DFT results

1. Mg8B5N10I (Imma): HSE06 hybrid DFT calculated least direct gap 3.96 eV, calculated band gap with spin-orbit coupling 3.93 eV, calculated least direct gap with spin-orbit coupling 3.96 eV
2. strontium magnesium tetrafluoride (P21), at the r²SCAN equilibrium geometry: B3LYP calculated least direct gap 9.33 eV
3. Cu2ZnGeTe2S2 (C2): HSE06 hybrid DFT calculated least direct gap 1.10 eV, calculated band gap with spin-orbit coupling 1.00 eV, density 5.31 g/cm³, energy above competing phases 46 meV/atom
4. CsNb3O6 (R-3): HSE06 hybrid DFT calculated least direct gap 0.91 eV
5. Al4TiO8 (C2/m): HSE06 hybrid DFT calculated least direct gap 4.19 eV
6. Na3U3NpN8 (R-3m): HSE06 hybrid DFT calculated least direct gap 2.50 eV
7. SrLa2Se4 (Pnma): HSE06 hybrid DFT calculated least direct gap 2.22 eV, calculated band gap with spin-orbit coupling 2.15 eV
8. thallium(I) selenite (C2/m): HSE06 hybrid DFT calculated least direct gap 3.62 eV, calculated band gap with spin-orbit coupling 2.93 eV, calculated least direct gap with spin-orbit coupling 3.47 eV
9. epsilon-tellurium(IV) iodide: r2SCAN meta-GGA calculated least direct gap 1.97 eV
10. C14H12N2O4 (P-1): HSE06 hybrid DFT calculated least direct gap 3.97 eV, calculated band gap with spin-orbit coupling 3.96 eV
11. Li2PbGeBr6 (R3): HSE06 hybrid DFT calculated least direct gap 3.79 eV, calculated band gap with spin-orbit coupling 3.08 eV, calculated least direct gap with spin-orbit coupling 3.11 eV
12. Sn(CH3)2(SCN)2 (Pmmn): HSE06 hybrid DFT calculated least direct gap 4.99 eV, calculated band gap with spin-orbit coupling 4.93 eV, calculated least direct gap with spin-orbit coupling 4.98 eV
13. K3CeU3S8 (R-3m): HSE06 hybrid DFT calculated least direct gap 0.26 eV
14. Fr2TlRhF6 (Fm-3m): HSE06 hybrid DFT calculated least direct gap 4.34 eV, calculated band gap with spin-orbit coupling 4.05 eV, calculated least direct gap with spin-orbit coupling 4.08 eV
15. dimagnesium titanate (Pbam): HSE06 hybrid DFT calculated least direct gap 4.24 eV, calculated band gap with spin-orbit coupling 4.24 eV
16. NaBa2ReN4 (P21/m): HSE06 hybrid DFT calculated least direct gap 3.20 eV, calculated band gap with spin-orbit coupling 3.20 eV, calculated least direct gap with spin-orbit coupling 3.21 eV
17. CaInUCl6 (P-31c): r²SCAN+U calculated least direct gap 2.39 eV, calculated band gap with spin-orbit coupling 2.12 eV
18. sodium yttrium orthosilicate (Pnma): HSE06 hybrid DFT calculated least direct gap 6.24 eV, calculated band gap with spin-orbit coupling 6.07 eV
19. Bi2Sn3Te6 (R-3m): r²SCAN+rVV10 calculated least direct gap 0.46 eV, calculated band gap with spin-orbit coupling 0.00 eV
20. RbMoBr6 (C2/c): HSE06 hybrid DFT calculated least direct gap 1.09 eV
21. B3 beryllium sulphide, at the r²SCAN equilibrium geometry: G₀W₀@HSE06 calculated least direct gap 7.77 eV
22. BaHf4(PO4)6 (R-3): r2SCAN meta-GGA calculated least direct gap 5.85 eV, calculated band gap with spin-orbit coupling 5.80 eV
23. AgCdGaTe3 (Cm): GW (G₀W₀@HSE06) calculated least direct gap 1.04 eV, quasiparticle weight at valence top 0.77, quasiparticle weight at conduction bottom 0.79, calculated band gap with spin-orbit coupling 0.95 eV, calculated least direct gap with spin-orbit coupling 0.95 eV
24. K3Y3SnS8 (R-3m): HSE06 hybrid DFT calculated least direct gap 1.68 eV, calculated band gap with spin-orbit coupling 1.64 eV, calculated least direct gap with spin-orbit coupling 1.64 eV